Computed values

Calculations on In6Ag6Y (Immm, no. 71) with r²SCAN yield a plasma frequency of 4.96 eV, a r.m.s. Fermi speed of 8.11 ×10⁵ m/s, a resistivity–mean free path product (ρλ) of 17.3 ×10⁻¹⁶ Ω m², a lowest Drude plasma frequency of 4.78 eV, a Drude plasma energy (maximum over directions) of 5.10 eV and a ρλ product along the best axis of 16.0 ×10⁻¹⁶ Ω m².

With r²SCAN, we obtain for RuNi12Fe3 (P4/mmm, no. 123) a plasma frequency of 5.60 eV, a r.m.s. Fermi speed of 4.37 ×10⁵ m/s, a resistivity–mean free path product (ρλ) of 9.35 ×10⁻¹⁶ Ω m², a lowest Drude plasma frequency of 5.40 eV, a Drude plasma energy (maximum over directions) of 5.70 eV and a ρλ product along the best axis of 8.86 ×10⁻¹⁶ Ω m².

Calculations on Ca3Zn2Ga2 (Pbcm) with r²SCAN yield a plasma frequency of 1.62 eV, a r.m.s. Fermi speed of 2.56 ×10⁵ m/s, a resistivity–mean free path product (ρλ) of 53.0 ×10⁻¹⁶ Ω m², a lowest Drude plasma frequency of 1.33 eV, a Drude plasma energy (maximum over directions) of 1.86 eV and a ρλ product along the best axis of 42.7 ×10⁻¹⁶ Ω m².

With r2SCAN+rVV10, we obtain for LaCa2SrSe4 (P2/m, no. 10) a plasma frequency of 3.13 eV, a r.m.s. Fermi speed of 6.21 ×10⁵ m/s, a resistivity–mean free path product (ρλ) of 31.3 ×10⁻¹⁶ Ω m², a lowest Drude plasma frequency of 2.91 eV, a Drude plasma energy (maximum over directions) of 3.33 eV and a ρλ product along the best axis of 28.4 ×10⁻¹⁶ Ω m².

Calculations on GaNb4B (P4/mcc, no. 124) with r²SCAN yield a plasma frequency of 3.48 eV, a r.m.s. Fermi speed of 3.32 ×10⁵ m/s, a resistivity–mean free path product (ρλ) of 14.5 ×10⁻¹⁶ Ω m², a lowest Drude plasma frequency of 3.03 eV, a Drude plasma energy (maximum over directions) of 4.22 eV and a ρλ product along the best axis of 10.1 ×10⁻¹⁶ Ω m².

Calculations on In2Pd4LaBa (P-6m2, no. 187) with r²SCAN yield a plasma frequency of 4.52 eV, a r.m.s. Fermi speed of 6.36 ×10⁵ m/s, a resistivity–mean free path product (ρλ) of 16.1 ×10⁻¹⁶ Ω m², a lowest Drude plasma frequency of 2.65 eV, a Drude plasma energy (maximum over directions) of 5.21 eV and a ρλ product along the best axis of 12.3 ×10⁻¹⁶ Ω m².

Calculations on Pd3CuSb (P21/m) with r²SCAN yield a plasma frequency of 4.30 eV, a r.m.s. Fermi speed of 6.28 ×10⁵ m/s, a resistivity–mean free path product (ρλ) of 17.5 ×10⁻¹⁶ Ω m², a lowest Drude plasma frequency of 3.70 eV, a Drude plasma energy (maximum over directions) of 5.02 eV and a ρλ product along the best axis of 13.2 ×10⁻¹⁶ Ω m².

With r²SCAN, we obtain for Pd14AgZn (Amm2) a plasma frequency of 4.58 eV, a r.m.s. Fermi speed of 3.45 ×10⁵ m/s, a resistivity–mean free path product (ρλ) of 9.85 ×10⁻¹⁶ Ω m², a lowest Drude plasma frequency of 3.69 eV, a Drude plasma energy (maximum over directions) of 5.12 eV and a ρλ product along the best axis of 8.08 ×10⁻¹⁶ Ω m².